DFT results

1. KScF4 (potassium tetrafluoroscandate) (Cmcm, orthorhombic): DFT-PBEsol net moment 0.00 μB/formula unit
2. BiAlSe2F4 (P1): r²SCAN+rVV10 net moment 0.00 μB/formula unit
3. NiSbY2 (Pnma, orthorhombic): DFT-r2SCAN net moment 0.54 μB/formula unit
4. NbPtTi2 (P4_2/mmc, tetragonal): DFT-r2SCAN net moment 0.00 μB/formula unit
5. B2Co3Zn (C2/m, monoclinic): DFT-r2SCAN net moment 0.00 μB/formula unit
6. CoAu7Si2 (I4/mmm): DFT-PBEsol (remark: another spin order may be lower) net moment 1.88 μB/formula unit
7. CrH3 (Pm-3m): LDA+SOC (remark: another spin order may be lower) net moment 1.69 μB/formula unit
8. Ti2Co3Cu (R-3m): AM05 (remark: another spin order may be lower) net moment 1.82 μB/formula unit